Computed values

When CoFe2TcO6 (space group R3, #146) is calculated with r²SCAN+U, the volume of the conventional unit cell (hexagonal axes, Z = 3) is 312.6 Å³.